Computed values

formula & symmetry & system & functional & result \\
\hline
Ni5O4(AsO4)2 & C2 & neutral Ni vacancy, site 2a at 0 0.66 0, Ni-rich & r2SCAN+U & E$_{form}$ 3.19 eV \\
In4AsP3 & Amm2 & O on P's site, site 4d at 0 0.25 0.62 & r2SCAN+rVV10 with HSE06 band edges & no-phonon line energy for hole trapping by the defect in charge state 0 0.89 eV; reorganisation energy λ for hole capture by a centre of charge 0 0.13 eV; mean phonon energy E$_{ph}$ for capture of a hole by the 0 charge state 24 meV; lower bound on the HR factor for hole capture at charge 0 5.4; classical NMP hole-capture barrier (initial charge state 0) 1.10 eV; peak emission energy E$_{em}$ for hole capture at charge 0 (if radiative) 0.76 eV \\
sodium orthotitanate (Na$_{4}$TiO$_{4}$) & P$\bar{1}$ & for T = 300 K & r²SCAN & 50% quantile of the κ$_{L}$-weighted phonon frequency distribution for a 100 nm grain size 79 cm⁻¹; 90% quantile of the κ$_{L}$-weighted phonon frequency distribution for a 100 nm grain size 201 cm⁻¹ \\
MgHf$_{12}$Al$_{3}$ & P4/mmm & Hf$_\text{i}^{×}$ center, periodic cell with 32 atoms & r²SCAN & largest host-atom relaxation distance 2.751 Å \\
MgIn$_{12}$Ga$_{6}$ & R$\bar{3}$ & - & r²SCAN & nearest-neighbour Ga–Ga distance 2.71 Å; minimum In–Ga interatomic distance 2.90 Å; minimum Mg–In interatomic distance 3.04 Å \\
MgCdTe2 & P3m1 & (11-20) surface, ending in MgCdTe2 over MgCdTe2, from the bulk band edges & HSE06 & E$_{vac}$ − E$_{VBM}$ 5.95 eV \\
LaMn6GaGe5 & Amm2 & - & r²SCAN & elastic modulus c$_{11}$ 240 GPa; elastic modulus c$_{12}$ 42.9 GPa; elastic modulus c$_{13}$ 37.7 GPa; elastic modulus c$_{22}$ 128 GPa; elastic modulus c$_{23}$ 25.6 GPa; elastic modulus c$_{33}$ 121 GPa \\
CaPtZnAl$_{2}$(100) surface & I4mm & d$_{slab}$ = 10.3 Å & r²SCAN & workfunction 4.02 eV \\
BiAlO$_{3}$ & Pcca & for T = 300 K & r²SCAN & phononic part of the thermal conductivity for heat flow along the crystallographic a axis 6.0 W m-1 K-1; LTC along the b-axis 4.6 W m-1 K-1; c-axis lattice thermal conductivity 2.7 W m-1 K-1 \\
La$_{4}$MgCo & F$\bar{4}$3m & - & r²SCAN & imaginary part of the interband dielectric function at 3 eV 13; imaginary part of the interband dielectric function at 5 eV 3.5 \\
BaAg$_{2}$SiTe$_{2}$Se$_{2}$ & C2 & - & r2SCAN+rVV10 & elastic modulus c$_{46}$ -5.3 GPa \\
BF2 & P42/mnm & - & rev-vdW-DF2 & spectral reflectance at 589 nm 5.427 %; n at 589 nm 1.336; imaginary part of the refractive index at 589 nm 0.440; n at 193 nm 1.387; imaginary part of the refractive index at 193 nm 0.198 \\